compound & space group & functional & phonon-limited electron MFP at 300 K [nm] & ρph(300 K) [μΩ cm] & measured \\
\hline
Co2B (dicobalt boride) & I4/mcm & phonons alone in PBEsol, with the spins held in order, at 300 K & 8.5 & 15.22 & resistivity 33 μΩ cm (298 K) \\